First-principles data

- silver indium tin bromide (AgInSn2Br6) (R3): r2SCAN+rVV10 shifted to the HSE06 gap ordinary index no at 589 nm (E ⊥ c) 2.56, refractive index nc at 589 nm 2.62
- KSr2IO6 (P21/c): r2SCAN shifted to the HSE06 gap n (λ = 589 nm, E at 22° to c) 1.76, refractive index along the b axis at 589 nm 1.78, refractive index at 589 nm in a direction 12° from the a axis 1.78
- silver indium fluoride (AgInF4) (C2/c): r2SCAN shifted to the HSE06 gap refractive index at 589 nm in a direction 58° from the a axis 1.60, refractive index along the b axis at 589 nm 1.60, n (λ = 589 nm, E at 19° to c) 1.61
- Na2Sb4O7 (C2/c): r2SCAN shifted to the HSE06 gap refractive index (589 nm, nearly ⊥ bc plane) 1.94, n (λ = 589 nm, E at 7° to c) 2.03, refractive index along the b axis at 589 nm 2.04
- potassium scandium neptunium telluride (K3Sc3NpTe8) (R-3m): r2SCAN+rVV10 shifted to the HSE06 gap ordinary index no at 589 nm (E ⊥ c) 3.31, refractive index nc at 589 nm 2.76
- CsCaTiF6 (C2/m): r2SCAN+U shifted to the HSE06 gap n(589 nm) for E ⊥ bc 1.46, refractive index along the b axis at 589 nm 1.46, refractive index nc at 589 nm 1.50
- calcium gallium arsenide (Ca3GaAs3) (Pnma): r2SCAN shifted to the HSE06 gap na(589 nm) 3.49, refractive index along the b axis at 589 nm 3.44, refractive index nc at 589 nm 3.61
- Fe3O2F2 (Pmma): r2SCAN+U shifted to the HSE06 gap na(589 nm) 1.98, refractive index along the b axis at 589 nm 1.89, refractive index nc at 589 nm 1.91
- CsAgGa2Cl8 (P-3): r2SCAN+rVV10 shifted to the HSE06 gap ordinary index no at 589 nm (E ⊥ c) 1.77, refractive index nc at 589 nm 1.76
- barium lanthanum vanadium oxide (BaLa2VO5) (Immm): r2SCAN+U shifted to the HSE06 gap na(589 nm) 2.29, refractive index along the b axis at 589 nm 2.04, refractive index nc at 589 nm 2.40
- lithium thallium nickel oxide (Li3Tl2NiO6) (C2/m): r2SCAN+U shifted to the HSE06 gap n (λ = 589 nm, E at 42° to c) 2.29, refractive index along the b axis at 589 nm 2.43, refractive index at 589 nm in a direction 25° from the a axis 2.53
- AcNpO4(OH)2 (P-1): r2SCAN shifted to the HSE06 gap n (λ = 589 nm, E at 55° to c) 1.83, refractive index at 589 nm in a direction 27° from the a axis 2.06, refractive index at 589 nm in another direction 55° from the c axis 2.10